{"formula": "half-Heusler ErNiSb", "xc": "DFT-r2SCAN", "remark": "signs depend on the cell's orientation", "e14 coefficient [C m⁻²]": 0.33}
{"formula": "Ca2HfSnN4 (10-1) surface", "sg": "P2/m", "case": "top layer CaHfN2, then N, from the bulk band edges", "xc": "DFT-r2SCAN", "surface electron affinity χ [eV]": 2.11}
{"formula": "MgBe2Se3", "sg": "Cc", "xc": "DFT-r2SCAN", "average volume per atom [A^3/atom]": 19.9}
{"formula": "Pd4S", "sg": "P-42_1c", "case": "ε_[100] = +2.4%, uniaxial", "xc": "DFT-PBEsol", "lowest zone-center optical phonon frequency (negative if imaginary) [cm-1]": 61.80}
{"formula": "CuPdZr2F11", "sg": "C2/m", "xc": "DFT-r2SCAN", "theoretical density [g/cc]": 4.22}
{"formula": "Sr3Sc4O9", "sg": "R3", "xc": "r2SCANh", "calculated bandgap energy [eV]": 4.89}
{"formula": "MgRuCuZn", "sg": "Pmmm", "xc": "DFT-r2SCAN", "mean interband ε″ (800–2500 nm)": 16}
{"formula": "Cu2NiO4", "sg": "C2/m", "xc": "r2SCAN+U", "magnetic moment per atom [μB per atom]": 0.00}
{"formula": "Rb2NiO2", "sg": "I4/mmm", "xc": "r2SCAN+U", "Ni quadrupolar coupling constant CQ (absolute value) [MHz]": 2.39, "highest nuclear quadrupole resonance frequency of nickel [MHz]": 1.20, "electric field gradient Vzz at O [×10²¹ V/m²]": -0.33, "asymmetry parameter η of the O EFG tensor": 0.00, "O quadrupolar coupling constant CQ (absolute value) [MHz]": 0.202, "highest nuclear quadrupole resonance frequency of oxygen [MHz]": 0.061}
{"formula": "Ga2TeS2", "sg": "I41md", "case": "N on S's site", "xc": "DFT-HSE06", "remark": "further charges may be stable", "ε(0/1+) − Ev [eV]": 0.24, "Ec − ε(0/1+) [eV]": 2.78, "ε(1−/0) − Ev [eV]": 0.67, "Ec − ε(1−/0) [eV]": 2.35}
{"formula": "MgMnTi(PO4)3", "sg": "Cc", "xc": "r2SCAN+U", "E_form [eV/atom]": -2.68}
{"formula": "Sc2TiO5", "sg": "Pnma", "xc": "DFT-r2SCAN", "average net Bader charge per Sc atom [e]": 2.12, "average net Bader charge per Ti atom [e]": 2.33, "average net Bader charge per O atom [e]": -1.31}